intermetallic K6SrBi (P4/nmm), wavelength: 633, thickness: 10
functional: r²SCAN
contrast of the reflectance between polarisations at 633 nm: 22 points
redness a* less yellowness b*: 13